First-principles data

PBEsol, with the gap widened to HSE06's gives Ga₂SiTe (P4̄m2) (carriers: electrons) an optical dielectric constant ε_∞ with the gap opened to match HSE06 of 12.6 and a total (electronic + ionic) dielectric constant with the gap shifted to that of HSE06 of 14.5.

PBEsol, with the gap widened to HSE06's predicts that WMoTe₄ (P6̄m2) (carriers: holes) has an optical dielectric constant ε_∞ with the gap opened to match HSE06 of 15.4 and a total (electronic + ionic) dielectric constant with the gap shifted to that of HSE06 of 16.4.